Computed values

AgLaSe2 (P21/c) by r2SCAN meta-GGA → energy of formation -1.5 eV/atom
La<sub>3</sub>MgSb<sub>5</sub> (P6<sub>3</sub>/mcm) by r²SCAN+rVV10 → energy of formation -1.1 eV/atom
zircon-type lutetium arsenate by HSE06 hybrid DFT → energy of formation -2.5 eV/atom
FeVO<sub>4</sub> (iron vanadate) (F-43m) by HSE06 hybrid DFT → energy of formation -2.1 eV/atom; vs experiment: FeVO4 (P-1): formation enthalpy = -277.72 kcal/mol (298 K)
Na3GaF6 (C2/m) by r²SCAN+U → energy of formation -3.0 eV/atom
Hg<sub>5</sub>Ga<sub>2</sub>Si<sub>2</sub>Te<sub>11</sub> (P1) by r2SCAN meta-GGA → energy of formation -0.2 eV/atom
NaAg<sub>2</sub>F<sub>6</sub> (C2/c) by r2SCAN meta-GGA → energy of formation -1.6 eV/atom
ThAsTe (I4/mmm) by r²SCAN+rVV10 → energy of formation -1.4 eV/atom
LiInSb (F-43m) by DFT-LDA → energy of formation -0.1 eV/atom
ordered K<sub>2.5</sub>Na<sub>2.5</sub>GaO<sub>4</sub> (Cm) by r2SCAN meta-GGA → energy of formation -1.6 eV/atom
SrPtSiN (P4/nmm) by r2SCAN meta-GGA → energy of formation -1.2 eV/atom
LaAg<sub>3</sub>F<sub>12</sub> (R3) by r2SCAN meta-GGA → energy of formation -2.0 eV/atom
Sr2CuUO6 (P4/mmm) by r²SCAN+U → energy of formation -2.7 eV/atom
ScI<sub>3</sub>Cl<sub>2</sub> (C2/c) by r²SCAN+rVV10 → energy of formation -1.4 eV/atom
Rb2PdC2 (Pbcn) by r²SCAN+rVV10 → energy of formation 0.0 eV/atom
(H<sub>3</sub>O)Cs<sub>3</sub>(SO<sub>4</sub>)<sub>2</sub>·H<sub>2</sub>O (Cm) by r2SCAN meta-GGA → energy of formation -1.6 eV/atom
GdMgRh<sub>2</sub> (Fm-3m) by DFT (PBE) → energy of formation -0.6 eV/atom
Zr<sub>3</sub>AlC<sub>2</sub> MAX phase (P6<sub>3</sub>/mmc) by r2SCAN meta-GGA → energy of formation -0.9 eV/atom
Rh<sub>2</sub>CdSn (Fm-3m) by DFT (PBEsol) → energy of formation -0.4 eV/atom
cubic Laves phase HfW<sub>2</sub> by DFT (PBEsol) → energy of formation -0.2 eV/atom
CoO2 (C2/m) by r2SCAN meta-GGA → energy of formation -1.0 eV/atom
Zr<sub>2</sub>TiB<sub>6</sub> (R-3m) by DFT (PBE) → energy of formation -1.0 eV/atom
KAu<sub>4</sub>Sn<sub>2</sub> (I4/mcm) by DFT (PBE) → energy of formation -0.2 eV/atom
Mn<sub>2</sub>Fe<sub>2</sub>N (P4/mmm) by r2SCAN meta-GGA → energy of formation -0.2 eV/atom